Within r²SCAN+rVV10 and r²SCAN, CsSm2CuSe4 (cesium samarium copper selenide) (No. 63) is found to have an electron Fröhlich parameter αe of 1.65, an electron polaron binding energy of 38 meV, a polaronic electron mass of 0.84 m0, a hole–LO-phonon Fröhlich coupling αh of 1.70, a polaronic binding energy of a hole of 39 meV and a polaron mass for holes of 0.99 m0.